{"compound": "CaO7P2Pt", "space_group": "Imma, orthorhombic", "method": "r²SCAN", "conduction-band density-of-states effective mass [m0]": 6.2, "conduction-band effective DOS at 300 K [cm^-3]": 3.9e+20, "gap to the next-higher conduction band [eV]": 0.25, "mh* [m0]": 0.47, "m*_DOS,h [m0]": 4.9, "NV (300 K) [cm^-3]": 2.7e+20}
{"compound": "Cs2Se3Sn", "space_group": "C2/m, monoclinic", "method": "r2SCAN+rVV10", "conduction-band density-of-states effective mass [m0]": 1.0, "conduction-band effective DOS at 300 K [cm^-3]": 2.6e+19, "gap to the next-higher conduction band [eV]": 0.06, "mh* [m0]": 1.9, "m*_DOS,h [m0]": 2.4, "NV (300 K) [cm^-3]": 9.6e+19}
{"compound": "CuF6Zn2", "space_group": "P42/mnm, tetragonal", "method": "r²SCAN", "conduction-band density-of-states effective mass [m0]": 21, "conduction-band effective DOS at 300 K [cm^-3]": 2.4e+21, "energy offset of the next same-spin conduction band [eV]": 0.00, "m*_DOS,h [m0]": 35, "NV (300 K) [cm^-3]": 5.3e+21, "VB1–VB2 splitting in the spin channel of the VBM [eV]": 0.00}
{"compound": "H2Li2MgN2", "space_group": "Pbcn, orthorhombic", "method": "r²SCAN", "conduction-band density-of-states effective mass [m0]": 0.41, "conduction-band effective DOS at 300 K [cm^-3]": 6.5e+18, "gap to the next-higher conduction band [eV]": 1.03, "mh* [m0]": 1.3, "m*_DOS,h [m0]": 1.4, "NV (300 K) [cm^-3]": 4.4e+19}
{"compound": "AlCl2CuI2", "space_group": "C2, monoclinic", "method": "r2SCAN+rVV10", "conduction-band density-of-states effective mass [m0]": 0.40, "conduction-band effective DOS at 300 K [cm^-3]": 6.2e+18, "gap to the next-higher conduction band [eV]": 0.63, "mh* [m0]": 3.0, "m*_DOS,h [m0]": 8.4, "NV (300 K) [cm^-3]": 6.1e+20}
{"compound": "CdK2O6Se2", "space_group": "R-3m, rhombohedral", "method": "r²SCAN", "conduction-band density-of-states effective mass [m0]": 0.78, "conduction-band effective DOS at 300 K [cm^-3]": 1.7e+19, "gap to the next-higher conduction band [eV]": 0.48, "mh* [m0]": 9.1, "m*_DOS,h [m0]": 18, "NV (300 K) [cm^-3]": 1.8e+21}
{"compound": "Cl6GeMnNa2", "space_group": "R3, rhombohedral", "method": "r2SCAN+U", "conduction-band density-of-states effective mass [m0]": 4.8, "conduction-band effective DOS at 300 K [cm^-3]": 2.6e+20, "energy offset of the next same-spin conduction band [eV]": 0.11, "mh* [m0]": 2.4, "m*_DOS,h [m0]": 2.4, "NV (300 K) [cm^-3]": 9.3e+19}
{"compound": "O12P3SnTiZn", "space_group": "R3c, rhombohedral", "method": "r2SCAN+U", "conduction-band density-of-states effective mass [m0]": 0.45, "conduction-band effective DOS at 300 K [cm^-3]": 7.5e+18, "energy offset of the next same-spin conduction band [eV]": 0.62, "opposite-spin CB edge relative to the overall CB minimum [eV]": 0.00, "mh* [m0]": 42, "m*_DOS,h [m0]": 11}
{"compound": "K2ICl", "space_group": "R-3m", "method": "r2SCAN+rVV10", "conduction-band density-of-states effective mass [m0]": 0.40, "conduction-band effective DOS at 300 K [cm^-3]": 6.4e+18, "gap to the next-higher conduction band [eV]": 1.79, "mh* [m0]": 2.6, "m*_DOS,h [m0]": 5.4, "NV (300 K) [cm^-3]": 3.1e+20}
{"compound": "Cu2GeS3", "space_group": "Cmc21, orthorhombic", "method": "r²SCAN", "conduction-band density-of-states effective mass [m0]": 0.17, "conduction-band effective DOS at 300 K [cm^-3]": 1.8e+18, "gap to the next-higher conduction band [eV]": 0.56, "mh* [m0]": 1.3, "m*_DOS,h [m0]": 2.8, "NV (300 K) [cm^-3]": 1.2e+20}
{"compound": "CaMn3O12Sr3Ti", "space_group": "Pma2, orthorhombic", "method": "r2SCAN+U", "conduction-band density-of-states effective mass [m0]": 1.2, "conduction-band effective DOS at 300 K [cm^-3]": 3.2e+19, "energy offset of the next same-spin conduction band [eV]": 0.05, "mh* [m0]": 1.8, "m*_DOS,h [m0]": 4.4, "NV (300 K) [cm^-3]": 2.3e+20}
{"compound": "BaCl9Cs3Pb2", "space_group": "P-3m1, trigonal", "method": "r2SCAN+rVV10", "conduction-band density-of-states effective mass [m0]": 0.59, "conduction-band effective DOS at 300 K [cm^-3]": 1.1e+19, "gap to the next-higher conduction band [eV]": 0.13, "mh* [m0]": 0.68, "m*_DOS,h [m0]": 0.62, "NV (300 K) [cm^-3]": 1.2e+19}
{"compound": "C2H6CdO6", "space_group": "P21/c, monoclinic", "method": "r2SCAN+rVV10", "conduction-band density-of-states effective mass [m0]": 2.8, "conduction-band effective DOS at 300 K [cm^-3]": 1.2e+20, "gap to the next-higher conduction band [eV]": 0.00, "mh* [m0]": 3.1, "m*_DOS,h [m0]": 3.9, "NV (300 K) [cm^-3]": 2e+20}
{"compound": "Y(SeO3)Cl", "space_group": "Pnma", "method": "r²SCAN", "conduction-band density-of-states effective mass [m0]": 13, "conduction-band effective DOS at 300 K [cm^-3]": 1.2e+21, "gap to the next-higher conduction band [eV]": 0.00, "mh* [m0]": 4.3, "m*_DOS,h [m0]": 7.4, "NV (300 K) [cm^-3]": 5.1e+20}
{"compound": "CsLaSe3Sn", "space_group": "P21/m, monoclinic", "method": "r2SCAN+rVV10", "conduction-band density-of-states effective mass [m0]": 0.84, "conduction-band effective DOS at 300 K [cm^-3]": 1.9e+19, "gap to the next-higher conduction band [eV]": 0.80, "mh* [m0]": 1.2, "m*_DOS,h [m0]": 4.3, "NV (300 K) [cm^-3]": 2.2e+20}
{"compound": "O24P6SbTi3V2", "space_group": "R3, rhombohedral", "method": "r2SCAN+U", "conduction-band density-of-states effective mass [m0]": 21, "conduction-band effective DOS at 300 K [cm^-3]": 2.4e+21, "energy offset of the next same-spin conduction band [eV]": 0.03, "opposite-spin CB edge relative to the overall CB minimum [eV]": 0.04, "m*_DOS,h [m0]": 22, "NV (300 K) [cm^-3]": 2.7e+21}